DFT results

When rhombohedral Pd$_{6}$Cu$_{3}$Ag$_{2}$ in R$\bar{3}$m, #166 is calculated with r2SCAN meta-GGA, the convex hull distance ΔE$_{hull}$ is 33 meV atom⁻¹, the cohesive energy (E$_{coh}$) is 3.88 eV atom⁻¹, the DOS at the Fermi level is 0.56 per eV per atom, the band-structure Sommerfeld coefficient γ$_{band}$ is 14.4 mJ/(mol K²) and the density is 10.9 g/cm3.
We ran r²SCAN+rVV10 on cubic Na$_{3}$N in Pm$\bar{3}$m, #221 and found that its convex hull distance ΔE$_{hull}$ is 260 meV atom⁻¹, its cohesive energy (E$_{coh}$) is 1.86 eV atom⁻¹, its DOS at the Fermi level is 0.11 per eV per atom, its band-structure Sommerfeld coefficient γ$_{band}$ is 1.04 mJ/(mol K²) and its density is 1.33 g/cm3.
When hexagonal MoAl$_{5}$ in P$\bar{6}$2m, #189 is calculated with PBEsol+DMFT, the electronic heat capacity coefficient is 8.658 mJ/(mol K²).
We ran r2SCAN meta-GGA on monoclinic Sc$_{8}$Ga$_{2}$Si in C2/m, #12 and found that its convex hull distance ΔE$_{hull}$ is 88 meV atom⁻¹, its cohesive energy (E$_{coh}$) is 4.27 eV atom⁻¹, its DOS at the Fermi level is 0.65 per eV per atom, its band-structure Sommerfeld coefficient γ$_{band}$ is 16.8 mJ/(mol K²) and its density is 3.70 g/cm3.
When tetragonal MoNi$_{2}$Rh in I$\bar{4}$m2, #119 is calculated with r2SCAN meta-GGA, the convex hull distance ΔE$_{hull}$ is 25 meV atom⁻¹, the cohesive energy (E$_{coh}$) is 5.20 eV atom⁻¹, the DOS at the Fermi level is 0.78 per eV per atom, the band-structure Sommerfeld coefficient γ$_{band}$ is 7.36 mJ/(mol K²) and the density is 10.53 g/cm3.
When trigonal CsCu$_{3}$O$_{2}$ in P$\bar{3}$m1, #164 is calculated with r2SCAN meta-GGA, the vibrational entropy at 50 K is 40.2 J/(mol K), the vibrational entropy at 100 K is 87.6 J/(mol K), the vibrational entropy at 200 K is 154.2 J/(mol K), the vibrational entropy at 298 K is 201.6 J/(mol K), the vibrational entropy at 600 K is 296.4 J/(mol K) and the vibrational entropy at 1000 K is 370.2 J/(mol K).
We ran r2SCAN meta-GGA on DyRuGa3 in Pm-3m and found that its convex hull distance ΔE$_{hull}$ is 3 meV atom⁻¹, its DOS at the Fermi level is 0.33 per eV per atom, its band-structure Sommerfeld coefficient γ$_{band}$ is 3.90 mJ/(mol K²) and its density is 9.09 g/cm3.
When orthorhombic Cu$_{3}$NiSe$_{2}$S$_{2}$ in Cmm2, #35 is calculated with PBEsol+DMFT, the electronic heat capacity coefficient is 15.384 mJ/(mol K²).
We ran PBEsol+DMFT on cubic PdZnAs in F$\bar{4}$3m, #216 and found that its electronic heat capacity coefficient is 2.490 mJ/(mol K²).
When Sr2PtZn in P21/m is calculated with r2SCAN meta-GGA, the convex hull distance ΔE$_{hull}$ is 0.0 meV atom⁻¹, the cohesive energy (E$_{coh}$) is 3.32 eV atom⁻¹, the DOS at the Fermi level is 0.57 per eV per atom, the band-structure Sommerfeld coefficient γ$_{band}$ is 5.36 mJ/(mol K²), the density is 6.32 g/cm3 and the spin-orbit-corrected formation energy per atom is -0.616 eV atom⁻¹.
When Y2VAsO8 in I-4m2 is calculated with DFT (PBEsol), the mean electronic dielectric constant ε$_{∞}$ is 3.970, the linear CTE α$_{avg}$ (300 K) is 3.942 ppm/K, the Grüneisen coefficient at a temperature of 300 K is 0.677, the isobaric heat capacity C$_{p}$ at room temperature is 223.4 J/(mol K), the entropy at 298.15 K is 230.2 J/(mol K) and the polarization-averaged long-wavelength refractive index is 1.992.
When orthorhombic Sr$_{2}$RhPtZn in Imm2, #44 is calculated with r2SCAN meta-GGA, the convex hull distance ΔE$_{hull}$ is 0.0 meV atom⁻¹, the cohesive energy (E$_{coh}$) is 3.86 eV atom⁻¹, the DOS at the Fermi level is 0.35 per eV per atom, the band-structure Sommerfeld coefficient γ$_{band}$ is 4.15 mJ/(mol K²), the density is 7.80 g/cm3 and the spin-orbit-corrected formation energy per atom is -0.607 eV atom⁻¹.
We ran PBEsol+DMFT on MgCoIrSn in F-43m (+1.5% biaxial strain in the (110) plane) and found that its electronic heat capacity coefficient is 12.276 mJ/(mol K²).
When tetragonal CoCu$_{8}$ in I4/mmm, #139 is calculated with PBEsol+DMFT, the electronic heat capacity coefficient is 48.924 mJ/(mol K²).
We ran PET-OMAD-S (machine-learned potential) on tetragonal YAu$_{2}$ in I4/mmm, #139 and found that its entropy at 298.15 K is 136.20 J/(mol K).
We ran r2SCAN meta-GGA on tetragonal BaHfN$_{2}$ in P4/nmm, #129 and found that its constant-volume heat capacity at 50 K is 24.4 J/(mol K), its constant-volume heat capacity at 100 K is 46.8 J/(mol K), its constant-volume heat capacity at 200 K is 70.4 J/(mol K), its constant-volume heat capacity at 298 K is 82.0 J/(mol K), its constant-volume heat capacity at 600 K is 94.4 J/(mol K) and its constant-volume heat capacity at 1000 K is 97.6 J/(mol K).
We ran r2SCAN meta-GGA on triclinic Chevrel phase EuMo$_{6}$S$_{8}$ and found that its convex hull distance ΔE$_{hull}$ is 0.0 meV atom⁻¹, its cohesive energy (E$_{coh}$) is 5.03 eV atom⁻¹, its DOS at the Fermi level is 0.73 per eV per atom, its band-structure Sommerfeld coefficient γ$_{band}$ is 25.6 mJ/(mol K²) and its density is 5.78 g/cm3.
We ran r2SCAN meta-GGA on orthorhombic CaCuZn$_{3}$ in Cmcm, #63 and found that its convex hull distance ΔE$_{hull}$ is 56 meV atom⁻¹, its cohesive energy (E$_{coh}$) is 2.28 eV atom⁻¹, its DOS at the Fermi level is 0.45 per eV per atom, its band-structure Sommerfeld coefficient γ$_{band}$ is 5.30 mJ/(mol K²) and its density is 5.56 g/cm3.
We ran r2SCAN meta-GGA on tetragonal Fe$_{2}$CoIr$_{5}$ in I4/mmm, #139 and found that its convex hull distance ΔE$_{hull}$ is 51 meV atom⁻¹, its cohesive energy (E$_{coh}$) is 6.28 eV atom⁻¹, its DOS at the Fermi level is 0.92 per eV per atom, its band-structure Sommerfeld coefficient γ$_{band}$ is 17.44 mJ/(mol K²), its density is 17.49 g/cm3 and its spin-orbit-corrected formation energy per atom is -0.076 eV atom⁻¹.
We ran PBEsol+DMFT on orthorhombic V$_{2}$TaGe$_{6}$ in C222, #21 (cell parameters taken from Hf$_{2}$TaGe$_{6}$) and found that its electronic heat capacity coefficient is 21.708 mJ/(mol K²).
When tetragonal BaMg$_{2}$Sn$_{2}$ in P4/nmm, #129 is calculated with r2SCAN meta-GGA, the convex hull distance ΔE$_{hull}$ is 0.0 meV atom⁻¹, the cohesive energy (E$_{coh}$) is 2.97 eV atom⁻¹, the DOS at the Fermi level is 0.17 per eV per atom, the band-structure Sommerfeld coefficient γ$_{band}$ is 2.00 mJ/(mol K²), the density is 4.78 g/cm3 and the spin-orbit-corrected formation energy per atom is -0.581 eV atom⁻¹.
We ran r²SCAN+rVV10 on amorphous Sn55Ga29Al16 oxide (remark: a learned potential made the glass) and found that its vibrational entropy S$_{vib}$ at room temperature is 2.21 k_B per atom and its energy of zero-point motion is 72.8 meV atom⁻¹.
We ran r²SCAN+U on rhombohedral NiMoF$_{6}$ in R$\bar{3}$, #148 and found that its constant-volume heat capacity at 50 K is 29.6 J/(mol K), its constant-volume heat capacity at 100 K is 80.8 J/(mol K), its constant-volume heat capacity at 200 K is 140.0 J/(mol K), its constant-volume heat capacity at 298 K is 166.4 J/(mol K), its constant-volume heat capacity at 600 K is 189.6 J/(mol K) and its constant-volume heat capacity at 1000 K is 196.0 J/(mol K).
We ran r2SCAN meta-GGA on monoclinic Au$_{4}$SnSb in C2/m, #12 and found that its convex hull distance ΔE$_{hull}$ is 73 meV atom⁻¹, its cohesive energy (E$_{coh}$) is 3.23 eV atom⁻¹, its DOS at the Fermi level is 0.37 per eV per atom, its band-structure Sommerfeld coefficient γ$_{band}$ is 5.28 mJ/(mol K²), its density is 13.45 g/cm3 and its spin-orbit-corrected formation energy per atom is 0.022 eV atom⁻¹.